First-principles data

monoclinic La6N5F (space group C2/m)
functional: r2SCAN
DOS at the Fermi level: 0.25 per eV per atom

monoclinic C26H12Cl4GaS14 (space group P21/m)
functional: HSE12s
calculated bandgap energy: 0.00 eV

orthorhombic Rb2UF6 (dirubidium uranium hexafluoride) (space group Immm)
functional: HSE06
calculated bandgap energy: 3.52 eV

SnTaF7 (space group P21/m)
functional: r2SCAN
remark: has imaginary modes
ion-clamped dielectric constant: 2.91
refractive index (RI): 1.71
Δn: 0.023
sub-gap reflectivity R: 0.068
electronic polarisability: 11.5 Å³ per formula unit
highest longitudinal-optic (LO) polar mode frequency: 685 cm^-1

orthorhombic SrLaAl3O7 (space group Cmm2)
functional: r2SCAN
La 5d orbital occupancy per atom: 1.1
normalized first moment of the occupied La 5d projected density of states about the VBM: -2.00 eV
La 4f orbital occupancy per atom: 0.2
normalized first moment of the occupied La 4f projected density of states about the VBM: -1.19 eV
Al 3p orbital occupancy per atom: 0.7
normalized first moment of the occupied Al 3p projected density of states about the VBM: -2.74 eV

Sr4ZrTi3O12 (space group Pmmm), holes
functional: HSE06 with spin–orbit coupling
(PF/τ)_max (300 K): 24 ×10¹⁰ W/(m K² s)
(PF/τ)_max (600 K): 45 ×10¹⁰ W/(m K² s)
(PF/τ)_max (900 K): 60 ×10¹⁰ W/(m K² s)

monoclinic La4MgGa (space group Pm)
functional: r2SCAN
absolute value of eQV_zz/h at the gallium nucleus: 28.4 MHz
highest zero-field quadrupole resonance frequency of the Ga nuclei: 14.2 MHz

monoclinic Sn3TeSeS (space group P21/m)
functional: r2SCAN+rVV10
hull distance: 41 meV atom⁻¹
E_coh: 3.50 eV/atom
density: 5.80 g/cm^3
SOC-corrected formation energy: -0.375 eV/atom

3R-moly disulfide (space group R3m)
functional: HSE06 with spin–orbit coupling
intrinsic conductivity per unit relaxation time (σ/τ) at T = 900 K: 0.0019 ×10¹⁸ per Ω m s

NaCl-type NaI(100)/cubic KHgF3(100), fit 4
functional: r2SCAN+rVV10
interface separation energy: 0.859 J/m2
shortest interfacial contact distance: 2.11 angstrom
interfacial dipole energy: -0.202 eV

CdAu2Al (space group Cm)
functional: r2SCAN
density: 12.37 g/cm^3
average nearest-neighbor distance ⟨dNN⟩: 2.714 angstrom
lattice parameter a: 9.335 angstrom
b: 3.478 angstrom
c lattice constant: 4.569 angstrom
interaxial angle β in the conventional cell: 105.2 deg

cubic CaYGa2 (space group Fm-3m)
functional: r2SCAN
DOS at the Fermi level: 0.45 per eV per atom

monoclinic YIrO4 (space group P21/c), (100)-oriented surface, slab: large
functional: r2SCAN
ΔE_ads(CH3) at the r²SCAN level: -0.13 eV

orthorhombic Y2B4C (space group Immm)
functional: r2SCAN
mean Bader basin volume V_Bader of Y: 13.5 Å3
mean Bader basin volume V_Bader of B: 10.2 Å3
mean Bader basin volume V_Bader of C: 13.7 Å3

Imm2 Cu2SnTe3(010) on Ia-3 Mg3P2(110)
functional: r2SCAN+rVV10
remark: this method failed a lab check: work of separation
interface separation energy: 1.14 J/m2

monoclinic MgPb2SnTeS3 (space group Pm)
functional: HSE06
heat of formation: -0.65 eV/atom